Computed values

## InCrO2 (R-3m, no. 166), +1.5% biaxial strain in the (11-20) plane, other dimensions held
HSE results
remark: without LO-TO splitting
highest zone-center phonon frequency: 604 cm⁻¹

## InAl3P2Sb2 (Cm, no. 8), on the lattice of GaAl3P2Sb2
r²SCAN results
remark: without LO-TO splitting
highest zone-center phonon frequency: 457 cm⁻¹

## Bi2OS2 (P4/nmm), +2.25% shear strain between [001] and [100]
r2SCAN+D3(BJ) results
remark: without LO-TO splitting
highest zone-center phonon frequency: 484 cm⁻¹

## Sr4SbTe2Cl (I4/mmm, no. 139)
GGA-PBEsol results
remark: without LO-TO splitting
highest zone-center phonon frequency: 140 cm⁻¹